Simulation summary

Na4PmTm3Te8 in R-3m by r2SCAN+rVV10 shifted to the HSE06 gap (remark: 4f levels left out) -> theoretical energy difference ΔE (absorption onset minus band gap) 1.00 eV, direct absorption onset at α = 10 μm⁻¹ 2.94 eV, direct-transition absorption coefficient α(589 nm) 0.19 per μm, theoretical maximum power conversion efficiency of a 0.5 μm thick solar cell from direct absorption 9.3 %
Pm5SmN6 in C2/m by r2SCAN shifted to the HSE06 gap (remark: 4f levels left out) -> theoretical energy difference ΔE (absorption onset minus band gap) 0.18 eV, direct absorption onset at α = 10 μm⁻¹ 0.83 eV, direct-transition absorption coefficient α(589 nm) 24 per μm, theoretical maximum power conversion efficiency of a 0.5 μm thick solar cell from direct absorption 17.3 %
trigonal AtFeO6Ra in P312, No. 149 by r2SCAN+U shifted to the HSE06 gap -> theoretical energy difference ΔE (absorption onset minus band gap) 0.42 eV, direct absorption onset at α = 10 μm⁻¹ 3.49 eV, direct-transition absorption coefficient α(589 nm) 0.29 per μm, theoretical maximum power conversion efficiency of a 0.5 μm thick solar cell from direct absorption 13.9 %
BeAs2 in P21/c by r2SCAN shifted to the HSE06 gap -> theoretical energy difference ΔE (absorption onset minus band gap) 0.19 eV, direct absorption onset at α = 10 μm⁻¹ 2.71 eV, direct-transition absorption coefficient α(589 nm) 4.2 per μm, theoretical maximum power conversion efficiency of a 0.5 μm thick solar cell from direct absorption 26.2 %
monoclinic BiSc2Se6Tl3 in C2/m, No. 12 by r2SCAN+rVV10 shifted to the HSE06 gap -> theoretical energy difference ΔE (absorption onset minus band gap) 1.19 eV, direct absorption onset at α = 10 μm⁻¹ 2.44 eV, direct-transition absorption coefficient α(589 nm) 1.8 per μm, theoretical maximum power conversion efficiency of a 0.5 μm thick solar cell from direct absorption 7.2 %
monoclinic CeRb2Se6Sm2 in C2/m, No. 12 by r2SCAN+rVV10 shifted to the HSE06 gap (remark: 4f levels left out) -> theoretical energy difference ΔE (absorption onset minus band gap) 0.20 eV, direct absorption onset at α = 10 μm⁻¹ 2.57 eV, direct-transition absorption coefficient α(589 nm) 0.00 per μm, theoretical maximum power conversion efficiency of a 0.5 μm thick solar cell from direct absorption 15.9 %
tetragonal AgF8Fr2 in I4/mmm, No. 139 by r2SCAN shifted to the HSE06 gap -> theoretical energy difference ΔE (absorption onset minus band gap) 0.09 eV, direct absorption onset at α = 10 μm⁻¹ 2.48 eV, direct-transition absorption coefficient α(589 nm) 0.00 per μm, theoretical maximum power conversion efficiency of a 0.5 μm thick solar cell from direct absorption 6.0 %
trigonal ordered K1.5Na0.5OsO4 in P-3m1, No. 164 by r2SCAN shifted to the HSE06 gap -> theoretical energy difference ΔE (absorption onset minus band gap) 0.05 eV, direct absorption onset at α = 10 μm⁻¹ 2.70 eV, direct-transition absorption coefficient α(589 nm) 0.00 per μm, theoretical maximum power conversion efficiency of a 0.5 μm thick solar cell from direct absorption 11.1 %
monoclinic Na3Np2ScSe6 in C2/m, No. 12 by r2SCAN+rVV10 shifted to the HSE06 gap -> theoretical energy difference ΔE (absorption onset minus band gap) 0.35 eV, direct absorption onset at α = 10 μm⁻¹ 1.85 eV, direct-transition absorption coefficient α(589 nm) 19 per μm, theoretical maximum power conversion efficiency of a 0.5 μm thick solar cell from direct absorption 21.5 %
CaBePH in P3m1 by r2SCAN shifted to the HSE06 gap -> theoretical energy difference ΔE (absorption onset minus band gap) 1.32 eV, direct absorption onset at α = 10 μm⁻¹ 3.35 eV, direct-transition absorption coefficient α(589 nm) 0.00 per μm, theoretical maximum power conversion efficiency of a 0.5 μm thick solar cell from direct absorption 1.7 %
hexagonal AsBaK in P63/mmc, No. 194 by r2SCAN+rVV10 shifted to the HSE06 gap -> theoretical energy difference ΔE (absorption onset minus band gap) 0.31 eV, direct absorption onset at α = 10 μm⁻¹ 2.11 eV, direct-transition absorption coefficient α(589 nm) 10 per μm, theoretical maximum power conversion efficiency of a 0.5 μm thick solar cell from direct absorption 23.6 %
tetragonal Cd2PoSe in P-4m2, No. 115 by r2SCAN+rVV10 shifted to the HSE06 gap -> theoretical energy difference ΔE (absorption onset minus band gap) 0.04 eV, direct absorption onset at α = 10 μm⁻¹ 2.28 eV, direct-transition absorption coefficient α(589 nm) 8.7 per μm, theoretical maximum power conversion efficiency of a 0.5 μm thick solar cell from direct absorption 15.1 %